First-principles data

With r2SCAN, we obtain for anti-Ruddlesden-Popper Na4OI2 (temp. 300 K) a median heat-carrier MFP of 13 nm, a κ-weighted median phonon speed of 1.8 km s⁻¹ and a median τ of heat-carrying phonons of 6.4 ps.

Calculations on rhombohedral Ba4Mn3TiO12 (No. 166) (temp. 300 K) with r2SCAN+U yield a median heat-carrier MFP of 45 nm, a κ-weighted median phonon speed of 3.0 km s⁻¹ and a median τ of heat-carrying phonons of 13 ps.

With r2SCAN, we obtain for tetragonal NbAs (No. 109) (temp. 600 K) a median heat-carrier MFP of 29 nm, a κ-weighted median phonon speed of 3.0 km s⁻¹ and a median τ of heat-carrying phonons of 11 ps.

Calculations on wurtzite BP (No. 186) (temp. 600 K) with r2SCAN yield a median heat-carrier MFP of 210 nm, a κ-weighted median phonon speed of 6.6 km s⁻¹ and a median τ of heat-carrying phonons of 35 ps.

With r2SCAN+rVV10, we obtain for Na2TeBr6 (R-3) (at 300 K) a median heat-carrier MFP of 7.3 nm, a κ-weighted median phonon speed of 1.2 km s⁻¹ and a median τ of heat-carrying phonons of 6.2 ps.

Calculations on rhombohedral YBO3 (No. 167) (temp. 300 K) with r2SCAN yield a median heat-carrier MFP of 17 nm, a κ-weighted median phonon speed of 3.3 km s⁻¹ and a median τ of heat-carrying phonons of 4.8 ps.

Calculations on rhombohedral GaRhF6 (No. 148) (temp. 300 K) with r2SCAN yield a median heat-carrier MFP of 45 nm, a κ-weighted median phonon speed of 3.6 km s⁻¹ and a median τ of heat-carrying phonons of 12 ps.

Calculations on Zn3SeS2 (Cc) (at 300 K) with r2SCAN yield a median heat-carrier MFP of 220 nm, a κ-weighted median phonon speed of 2.6 km s⁻¹ and a median τ of heat-carrying phonons of 77 ps.